Simulation summary

a-(SiO2)0.588(SrO)0.227(ZrO2)0.155(Al2O3)0.031 by r²SCAN+rVV10 (remark: a learned potential made the glass) -> density 3.335 g/cm³, Young's modulus 66.028 GPa, mean coordination of the cations 4.876, mean bond length 2.018 Å, formation energy -3.186 eV/atom
strontium molybdate [#14], nitrogen substituting for oxygen, site multiplicity 4, Wyckoff letter e, coordinates 0.34 0.6 0.01 by r²SCAN with HSE06 band edges (remark: further charges may be stable) -> unpaired electrons (charge +3) 0.00, unpaired electrons (charge +2) 1, unpaired electrons (charge +1) 0.00, unpaired electrons (charge 0) 1, unpaired electrons (charge -1) 0.00
HfTa3Cr8 [P3m1] by DFT (r2SCAN) (remark: metallic, and in good metals electrons carry most of the heat) -> bulk over shear modulus 3.03, longitudinal sound speed 5.58 km/s, transverse sound speed 2.67 km/s, mean sound speed 3.00 km/s, Debye temperature 372 K, minimum lattice thermal conductivity 1.1 W/(m K)
Bi2 Cl1 O4 Tm1 [#123] by DFT (r2SCAN) -> field gradient Vzz (Bi) -27.2 ×10²¹ V/m², field gradient's asymmetry (Bi) 0.00, quadrupole coupling size (Bi) 277 MHz, highest NQR line (Bi) 46.2 MHz, field gradient Vzz (O) 6.12 ×10²¹ V/m², field gradient's asymmetry (O) 0.98
Ca5Ga2Sb6 [Pbam] by r²SCAN + SOC (remark: The undoped crystal's own electrons and holes change the coefficient by 10 μV/K or more up to 10¹⁹ per cm³ at 300 K, up to 10²⁰ at 600 K and up to 10²⁰ at 900 K, and the second set's often at heavier doping and lower temperature too. Those values, of which some even have their sign reversed, hang on the gap, and on giving electrons and holes the same relaxation time. r2SCAN usually makes a gap too narrow. HSE06 gives these bands a gap of 0.30 eV) -> undoped Seebeck coefficient (300 K) -43 μV/K, undoped Seebeck coefficient (600 K) -24 μV/K, undoped Seebeck coefficient (900 K) -12 μV/K
Al1 Mn1 S2 Sc1 Se2 [#1] by TPSS (remark: doubtful: it includes the strain energy of another functional's geometry) -> energy of mixing from MnSc2S2Se2 and MnAl2S2Se2 in the P1 structure 3.581 meV/atom
NiVO4 [C2/m], at 300 K by r²SCAN+U -> cubic forces at classical thermal displacements percent of harmonic 15, four phonon percent of heat carrying phonons scattering 8, tunnelling percent of conductivity 5
Pb3 Se3 Sn1 Te1 [#38] by TASK -> computed smallest direct gap 0.675 eV
alpha-PbO2-type GeO2 [Pbcn], Ga on Ge's site by r²SCAN with HSE06 band edges (remark: further charges may be stable) -> unpaired electrons (charge 0) 1, unpaired electrons (charge -1) 0.00
Ag1 Ga1 Mg2 Te4 [#121] by hybrid DFT (HSE06) -> computed least direct gap 2.18 eV
Cu14 Ni1 Si1 [#38] by DFT (r2SCAN) -> resistivity times mean free path along worst axis 11.0 ×10⁻¹⁶ Ω m²
LiGa3 [Cmmm] by DFT (LDA) -> computed band gap 0.00 eV
La4 N4 Zr1 [#166] by DFT (r2SCAN) -> plasma frequency along a 3.66 eV, plasma frequency along b 3.66 eV, plasma frequency along c 3.04 eV
Mo2 Ru2 Ti3(10-17) surface [#166] by DFT (r2SCAN) -> work function 4.56 eV
BaRh3Ga2 [P6/mmm] by DFT (r2SCAN) -> superconducting gap 0.016 meV, London penetration depth 44 nm, coherence length 6900 nm, Sommerfeld coefficient with phonon enhancement 7.6 mJ/(K² mol of formula units), states of both spins at Fermi level 0.39 per eV per atom, plasma energy 5.2 eV
Cu1 Ga1 Mg1 Ru1 [#47] by DFT (r2SCAN) -> shear modulus 75.9 GPa, Young's modulus 194 GPa, Poisson ratio 0.27, density 7.78 g/cm³, hydrostatic bulk modulus 142 GPa, universal anisotropy index 0.73
Cl6 Cr1 K2 Li1 [#164] by r²SCAN+U+rVV10 -> Curie Weiss temperature -11 K
Sb2Se2Te [R-3m], +2% uniaxial strain along [0001], other dimensions held by rVV10 (remark: doubtful: the gap is so narrow that the bands may be inverted) -> hole mass (harmonic mean over directions) 0.157 m_e
Sr4HfO6 [R-3c] by DFT (r2SCAN) -> shear modulus 52 GPa, Young's modulus 132 GPa
Li1 Pb2 Sb1 Te4 [#10] by r²SCAN+rVV10 -> electrons per atom (filled shells, Te 5s) 1.8, band centre from the valence band top (filled shells, Te 5s) -10.96 eV, electrons per atom (filled shells, Te 5p) 4.5, band centre from the valence band top (filled shells, Te 5p) -2.38 eV
X1 oxyorthosilicate-structured La2SiO5(100)–Re(0001) interface by r²SCAN+rVV10 -> spacing 2.24 Å
TbRhGe [Pnma] by DFT (r2SCAN) -> mean interband ε2 from 800 to 2500 nm 29
La2MoO6 [I-42m], (101) surface by band alignment in G0W0 (on r²SCAN's bands) (remark: about 0.5 eV more on a face of like energy) -> surface ionisation energy by G0W0 at the most stable face 7.05 eV, surface electron affinity by G0W0 1.26 eV
N6 Sc1 Y2 Zr3 [#12] by DFT (r2SCAN) -> volume 12.7 Å³/atom